Computed values

Task: estimate the r2SCAN+rVV10 result for Cu2CdGeTe2Se2 in Fmm2.
Answer: wavelength (dip in reflectance) 620 nm and reflectance (dip in reflectance) 26 %

Q: What does DFT (r2SCAN) give for Y2Ru2In in P4/mbm?
A: The wavelength (dip in reflectance) is 480 nm and the reflectance (dip in reflectance) is 55 %.

Task: estimate the DFT (r2SCAN) result for SrLa4Pt4 in I4/m.
Answer: wavelength (dip in reflectance) 460 nm and reflectance (dip in reflectance) 20 %

Task: estimate the DFT (r2SCAN) result for EuCoOS in P63mc.
Answer: wavelength (dip in reflectance) 560 nm and reflectance (dip in reflectance) 12 %